[SevenNet-l3i5 (machine-learned potential)] orthorhombic lead copper oxide (Pb3Cu2O5) (Immm): cell volume V (20 atoms) = 298.3 Å³
[r²SCAN] MgHf5N6 (C2/m): cell volume V = 272.6 Å³, number of formula units Z = 2
[r2SCANh] rhombohedral ordered In0.5Al0.5O (R-3m): cell volume V (hexagonal axes, 12 atoms) = 139.2 Å³
[r2SCAN+rVV10] monoclinic P2Se (P2_1/m): cell volume V (Z = 2) = 127.6 Å³
[r²SCAN] LiBa3Ru2O9 (Cmcm): cell volume V (Z = 4) = 820.8 Å³
[r²SCAN] cubic Na4Ga3Ti3O12I (P-43n): cell volume V (Z = 2) = 842.3 Å³, volume per atom = 18.31 Å³
[r2SCAN+rVV10] monoclinic Sn4SeS5 (Pm): cell volume V = 235.9 Å³, number of formula units Z = 1, volume per atom = 23.59 Å³
[r2SCAN+rVV10] monoclinic GaAsS4 (P2_1/c): cell volume V = 580.1 Å³, number of atoms in the cell = 24
[PET-OMAD-S (machine-learned potential)] orthorhombic Sb2O3 (Fdd2): cell volume V (Z = 8) = 922.6 Å³
[GGA-PBEsol] rhombohedral copper gallium sulfide (CuGaS2) (R-3m): cell volume V (hexagonal axes, Z = 3) = 227.5 Å³
[r²SCAN] triclinic MoSb2O6 (P-1): cell volume V (Z = 4) = 516.2 Å³
[HSE] trigonal strontium magnesium oxide (SrMg7O8) (P3m1): cell volume V = 205.8 Å³, number of formula units Z = 1